DFT results

Ba1 Bi2 F12 in P-1, triclinic by r2SCAN+rVV10 → elastic constant C44 19.4 GPa, elastic constant C55 17.4 GPa, elastic constant C66 21.0 GPa, elastic constant C14 -3.1 GPa, elastic constant C15 4.8 GPa, elastic constant C16 -5.6 GPa
Ba6 Bi4 O1 in P4/mnc, tetragonal by r2SCAN+rVV10 → bulk modulus B0 29 GPa
Sb1 Sc5 Se4 in R-3m, rhombohedral by Meep, on r2SCAN → polarization extinction ratio (PER) of the wire grid at 365 nm 11.6 dB, wire-grid transmission for the passed polarisation at 365 nm 70 %
Ge4 Se3 Te1 (010) in Pmn21, orthorhombic, Ge-terminated, with GeTeSe beneath, from the bulk band edges by r2SCAN+rVV10 → E_vac − E_CBM 3.8 eV